Calculated properties

With r2SCAN, from the optical spectrum, we obtain for CaGaGe (P6$_{3}$/mmc, No. 194) an intraband plasma frequency of 2.25 eV.

With r2SCAN+rVV10, we obtain for Co$_{3}$Li$_{3}$O$_{12}$Te$_{2}$ (P$\bar{1}$, No. 2) a formation energy from the elements of -1.51 eV per atom.

Calculations on B$_{4}$Mg$_{2}$OTi (R$\bar{3}$m, No. 166) with PBE yield a calculated E$_{g}$ of 0.00 eV.

Calculations on GaOF (Pnma) with HSE06 yield a calculated smallest direct gap of 5.07 eV.